First-principles data

Crystal, Space group, Case, Theory, Result
CaVTeO6, "P-31c, trigonal", -, r²SCAN+U, volume per atom 12.7 Å³/atom
SrTiVO5, "C2/c, monoclinic", -, r²SCAN+U shifted to the HSE06 gap, n∞ 2.15; high-frequency relative permittivity 4.61; real part of the complex refractive index at 589 nm 2.35; birefringence Δn at long wavelengths 0.125; birefringence Δn at 589 nm 0.204; photon energy at which the direct absorption coefficient reaches 1 μm⁻¹ 2.13 eV
Co2TaSe3, P21/m, -, r²SCAN+rVV10, average atomic basin volume of cobalt from Bader analysis 12.0 Å^3; average atomic basin volume of tantalum from Bader analysis 13.4 Å^3; average atomic basin volume of selenium from Bader analysis 26.9 Å^3
C6H15N3OP2, "P-3, trigonal", -, r²SCAN+rVV10, electron band mass 2.60 m₀
CsAuBr2Cl, "I4/mmm, tetragonal", -, r²SCAN+rVV10, EFG Vzz (Cs) -0.35 ×10²¹ V/m²; asymmetry parameter η of the Cs EFG tensor 0.00; absolute value of the nuclear quadrupole coupling constant of cesium 0.029 MHz; Cs NQR frequency ν_NQR (highest line) 0.006 MHz; EFG Vzz (Br) 55.7 ×10²¹ V/m²; asymmetry parameter η of the Br EFG tensor 0.05
Au3SnP7, P21/m, "S on P's site, site 4f at 0.28 0.09 0.2", HSE, (0/+) level relative to the valence band maximum 0.46 eV; (0/+) level's depth below the conduction band minimum 0.01 eV
ZnVP2O7, "P2_1/c, monoclinic", -, HSE, theoretical VBM–CBM gap 3.37 eV
CaPbF4, P4/mmm, -, r²SCAN, theoretical VBM–CBM gap 4.82 eV